Calculated properties

compound	symmetry	functional	remark	total magnetic moment [μB per formula unit]
RhIr₂O₆	P4₂/mnm, tetragonal	DFT-r2SCAN	the magnetic order is undecided	0.00
double perovskite La₂FeCoO₆	R-3, rhombohedral	r²SCAN+SOC	-	5.00
LiAgO	I4/mmm	DFT-r2SCAN	-	0.00
Cr₂ZrO₇	Pnnm, orthorhombic	r²SCAN+U	-	2.0
RbKFe2P2	P4mm	r²SCAN+rVV10	-	0.00
BiCuF₆	Fm-3m, cubic	DFT-r2SCAN	-	0.00
Cs₂Hf₆O₁₃	C2/m, monoclinic	r²SCANh	-	0.00
Ta₂V₃Os₃	Pm, monoclinic	DFT-r2SCAN	-	0.00